YGe0.5Co0.5 in Cmcm, random substitutional alloy by r2SCAN -> mixing energy 30.4 meV/atom, interaction parameter 0.243 eV per shared site, net spin moment 0.00 μB/atom, density 5.82 g/cm³, volume above Vegard's law 1.3 %